r2SCAN gives ZrTiW4 in F-43m a unit cell volume of 428.6 Å³ and a number of formula units Z of 4.
MACE-MPA-0 (machine-learned potential) gives cesium vanadium chloride (CsVCl6) in F-43m, #216 a unit cell volume of 1268 Å³ and a number of atoms in the cell of 32.